Sr3Y2Ge3O12 garnet
functional: r2SCAN meta-GGA
magnetic moment per formula unit: 0.00 μB